When Am2CeO4 (Pbam) is calculated with r²SCAN+U, the nearest-neighbour Am–O distance is 2.32 Å and the nearest-neighbour Ce–O distance is 2.39 Å.

We ran GGA-PBEsol on Mg4SnZn (P4/mmm) and found that its lowest zone-center optical phonon frequency (negative if imaginary) is 89.36 cm⁻¹, its phonon-limited basal-plane resistivity at 300 K is 9.630 micro-ohm cm, its phonon contribution to the c-axis resistivity at 300 K is 11.18 micro-ohm cm, its e-ph coupling constant is 0.251 and its electronic mean free path at T = 300 K is 17.55 nm.

When FeSi4Y2 (Amm2) is calculated with r2SCAN meta-GGA (remark: metallic, and in good metals electrons carry most of the heat), the bulk-to-shear modulus ratio is 1.40, the longitudinal sound velocity vL is 6.02 km s⁻¹, the S-wave velocity VS is 3.64 km s⁻¹, the mean acoustic wave velocity is 4.03 km s⁻¹, the θD is 456 K and the κL,min is 1.1 W m⁻¹ K⁻¹.

When BaCaSi (Pnma) is calculated with r2SCAN meta-GGA, the DOS effective mass md* of the conduction band is 0.35 m₀, the electron effective density of states (Nc) at 300 K is 5.3e+18 per cm³, the splitting between the lowest and second-lowest conduction bands is 0.45 eV, the effective mass (holes) is 0.99 m₀, the DOS effective mass m*_DOS (holes) is 1.5 m₀ and the 300 K effective density of valence-band states NV is 4.5e+19 per cm³.

When AlAu4Cu2Y (R-3m) is calculated with r2SCAN meta-GGA, the ε1 at 633 nm is -14 and the imaginary relative permittivity (2nk) at 633 nm is 11.

We ran r2SCAN meta-GGA on Zr on InGaAs2(110) and found that its interface energy per unit area is -1.86 J m-2.

We ran r2SCAN meta-GGA on Ca3Ni2P3 (Cmcm) and found that its nearest-neighbour Ni–P distance is 2.25 Å, its nearest-neighbour Ca–P distance is 2.80 Å and its nearest-neighbour Ca–Ni distance is 2.94 Å.

When Fe3Co (Immm) (+3% biaxial strain in the (010) plane) is calculated with MACE-MPA-0 (machine-learned potential), the strain energy Es is 24.70 meV per atom and the mean in-plane stress σ∥ (positive = tensile) is 10.46 GPa.

We ran r2SCAN meta-GGA on CoFeNi10Pd4 (C2/m) (under uniaxial strain of -1% in the [010] direction) and found that its average volume per atom is 12 Å3/atom.

When Ca6N2Se3 (R-3c) (600 K) is calculated with r2SCAN meta-GGA, the heat-carrier mean free path (median) is 11 nm, the median phonon group velocity (heat-carrying modes) is 3.0 km s⁻¹ and the median relaxation time τ of the heat carriers is 3.2 ps.

When Au2Ca4O (P21/m) is calculated with HSE06 hybrid DFT, the density of states within about 0.4 eV of the Fermi energy is 0.349 states/eV per atom.

We ran r2SCAN meta-GGA on GaHfNi2 (Fm-3m) and found that its lightness in the CIE L*a*b* color space is 74, its colour parameter a* is -2, its CIE 1976 b* coordinate is 12 and its chroma C* is 12.

When AgFeO8Se2 (C2/m) (300 K) is calculated with r²SCAN+U, the κ-weighted median phonon group velocity for transport along the least conductive direction is 0.97 km s⁻¹ and the τ_median of heat carriers along the axis of smallest κ is 1.0 ps.

When K4ZnF6 (R-3c) is calculated with r2SCAN meta-GGA, the energy spacing of the two uppermost valence bands is 0.00 eV.

When Au2Ga3Sc3 (P-62m) is calculated with r2SCAN meta-GGA, the per-atom electron population of the occupied Ga(4p) states is 2.4 and the band center ε_4p − EF of occupied Ga states is -2.79 eV.

We ran r2SCAN meta-GGA on Cr4Ga3N3Zr2 (C2/c) and found that its average QTAIM charge of Zr is 1.64 e, its average QTAIM charge of Cr is 0.95 e, its average QTAIM charge of Ga is -0.69 e and its average QTAIM charge of N is -1.67 e.

We ran r2SCAN meta-GGA on NpO8RbS2 (P21/c) and found that its shear modulus is 16.4 GPa, its Young's modulus E is 42.0 GPa, its Poisson ratio is 0.28, its ρ_calc is 4.94 g/cc, its bulk modulus under hydrostatic loading is 29.7 GPa and its universal anisotropy index A^U is 1.2.

When a self-trapped hole in TbTaO4 (C2/c) is calculated with r2SCAN meta-GGA, the polaron stabilization energy is 0.45 eV, the level position above the VBM is 1.53 eV, the distortion energy E_dist is 1.08 eV and the hopping barrier is 0.20 eV.

We ran r²SCAN+rVV10 on InGaSb2(112) [P-4m2] [zincblende (110)] covered by Ba2In2O5(100) [Ima2] and found that its smallest cross-interface atomic separation is 1.82 Å.

When a sheet of Mo4S8Se2Ti is calculated with DFT-LDA (remark: doubtful), the EA is 5.8 eV.

When CuLa2Pt4Zn3 (P-4m2) is calculated with r2SCAN meta-GGA, the bulk modulus K is 123 GPa.

We ran r²SCAN+U on CrInMnO4 (Imma) and found that its elastic tensor component C11 is 244 GPa, its elastic tensor component C12 is 100 GPa, its elastic tensor component C13 is 117 GPa, its elastic tensor component C22 is 264 GPa, its elastic tensor component C23 is 146 GPa and its elastic tensor component C33 is 227 GPa.

We ran DFT (HSE06) on CuO4Y2 (Cmce) and found that its bandgap of the HSE06 calculation used as input to G0W0 is 2.89 eV.

We ran r²SCAN+rVV10 on glassy 56.2Al2O3·34.4SiO2·9.4BaO (remark: a learned potential made the glass) and found that its density d is 3.13 g/cc.

When a neutral In vacancy in Cu17In2 (R-3m) (In-rich) is calculated with r2SCAN meta-GGA, the unrelaxed defect formation energy is 1.91 eV.

When C6ScTa3Zr2 (C2/m) is calculated with r2SCAN meta-GGA, the ρ_calc is 9.81 g/cc, the energy relative to competing phases is -7 meV per atom, the cohesive energy per atom is 7.95 eV atom⁻¹ and the total density of states (TDOS) at EF is 0.23 per eV per atom.

When As3Ga5Te3 (Pmm2) (temperature: 300) is calculated with HSE06 hybrid DFT, the fractional four-phonon scattering rate Γ4/Γ_tot of heat-carrying phonons at 300 K from the HSE06 Boltzmann transport equation (BTE) is 13.7 % and the phonon mean free path at 50% cumulative lattice thermal conductivity at 300 K (BTE, HSE06) is 33.5 nm.

When C16H12Cl2O2 (P-1) is calculated with r²SCAN+rVV10 shifted to the HSE06 gap, the direct absorption onset at α = 1 μm⁻¹ is 3.96 eV, the theoretical E_onset − Eg is 0.06 eV, the direct absorption onset at α = 10 μm⁻¹ is 4.53 eV, the α_direct at λ = 589 nm is 0.00 per μm and the limiting efficiency of a 0.5-micrometre-thick solar cell based on the direct absorption spectrum is 0.0 %.

In the lab, CuInS2 (chalcopyrite) shows a band gap of 1.5 eV (direct, rounded value). When CuInS2 (Pnma) is calculated with r2SCAN meta-GGA, the r2SCAN Eg w/o SOC is 0.69 eV.

When Au5In (Cmmm) is calculated with r2SCAN meta-GGA, the partial DOS of Au 5d states at EF per eV and Au atom is 0.088, the partial DOS of In 5s states at EF per eV and In atom is 0.14 and the partial DOS of In 5p states at EF per eV and In atom is 0.41.

We ran GGA-PBEsol on Ge6HfNi6 (P6/mmm) (+1.5% (0001) biaxial strain, out-of-plane dimension fixed) and found that its density of states within about 0.4 eV of the Fermi energy is 0.590 states/eV per atom, its strain energy Es is 6.372 meV per atom and its mean in-plane stress σ∥ (positive = tensile) is 5.169 GPa.

We ran MS-B86bl on a neutral Cd vacancy defect (Vac_Cd) in CdHg2S3 (I-4m2) (30-atom simulation cell) (remark: doubtful: the moment doesn't fit the electron count, so bands are partly filled on this k-mesh) and found that its M_tot per cell is 0.778 μ_B and its maximum site-projected spin moment is 0.045 μ_B.